crystal & space group & system & theory & Ir isomer shift δ (vs. Ir metal) [mm/s] \\
\hline
RhIrAl4 & C2/m & 193Ir Mössbauer spectrum & DFT-r2SCAN & -0.08 \\
Fe2Ga2IrPtTi2 & P-4m2 & Ir-193 Moessbauer spectrometry & DFT-r2SCAN & 0.67 \\
CuIrSc$_3$ & Cmcm & Mössbauer signal from 193Ir nuclei & DFT-r2SCAN & 2.36 \\
Ir$_4$Ba$_3$Si$_{16}$ & I4/mmm & Mössbauer signal from 193Ir nuclei & DFT-r2SCAN & 0.89 \\